Calculated properties

| compound | space group | functional | result |
|---|---|---|---|
| Cs2InVI6 | C2/m | r2SCAN+U+rVV10 | nearest neighbours (V–I) 2.79 Å; nearest neighbours (In–I) 3.18 Å; nearest neighbours (Cs–I) 3.92 Å |
| Tl2CuInF6 | Fm-3m | DFT (r2SCAN) | nearest neighbours (In–F) 2.10 Å; nearest neighbours (Cu–F) 2.18 Å; nearest neighbours (Tl–F) 3.03 Å |
| Ca2RhP | R3m | r2SCAN+rVV10 | nearest neighbours (Rh–P) 2.33 Å; nearest neighbours (Ca–P) 3.00 Å; nearest neighbours (Ca–Rh) 3.00 Å |
| LaSc4Ag5 | P4/mmm | DFT (r2SCAN) | nearest neighbours (Sc–Ag) 2.90 Å; nearest neighbours (La–Ag) 3.33 Å |
| Ru6AlSi5 | Immm | DFT (r2SCAN) | nearest neighbours (Ru–Si) 2.50 Å; nearest neighbours (Ru–Al) 2.55 Å |
| Cr2RhPt | I-4m2 | DFT (r2SCAN) | nearest neighbours (Cr–Pt) 2.66 Å; nearest neighbours (Cr–Rh) 2.66 Å |
| Tl4Tb3ErS8 | R-3m | r2SCAN+rVV10 | nearest neighbours (Er–S) 2.72 Å; nearest neighbours (Tb–S) 2.75 Å; nearest neighbours (Tl–S) 3.20 Å |
| HfTa2Te6 | C2/m | r2SCAN+rVV10 | nearest neighbours (Ta–Te) 2.75 Å; nearest neighbours (Hf–Te) 2.84 Å |
| PrHoH2Br4 | P-6m2 | r2SCAN+rVV10 | nearest neighbours (Ho–H) 2.25 Å; nearest neighbours (Pr–H) 2.25 Å; nearest neighbours (Ho–Br) 2.92 Å; nearest neighbours (Pr–Br) 3.01 Å |
| Gd4Ni11In20 | C2/m | DFT (r2SCAN) | nearest neighbours (Ni–Ni) 2.59 Å; nearest neighbours (Ni–In) 2.61 Å; nearest neighbours (Gd–Ni) 3.12 Å; nearest neighbours (Gd–In) 3.14 Å |
| C17H12ClNO2 | P-1 | r2SCAN+rVV10 | nearest neighbours (C–Cl) 1.74 Å |
| TlSbO3 | P6_322 | r2SCAN+rVV10 | nearest neighbours (Sb–O) 2.00 Å; nearest neighbours (Tl–O) 2.54 Å |
| Tl2InTiBr6 | P-1 | r2SCAN+U+rVV10 | nearest neighbours (Ti–Br) 2.58 Å; nearest neighbours (In–Br) 3.16 Å; nearest neighbours (Tl–Br) 3.30 Å |
| USb2O6 | C2/m | r2SCAN+rVV10 | nearest neighbours (U–O) 1.82 Å; nearest neighbours (Sb–O) 1.96 Å |
| Ca2Zn4Ge3Si | P-4m2 | DFT (r2SCAN) | nearest neighbours (Zn–Ge) 2.42 Å; nearest neighbours (Zn–Si) 2.54 Å; nearest neighbours (Ca–Ge) 3.21 Å |
| Ni4GaSn | Pmc2_1 | DFT (r2SCAN) | nearest neighbours (Ni–Ga) 2.37 Å; nearest neighbours (Ni–Sn) 2.53 Å |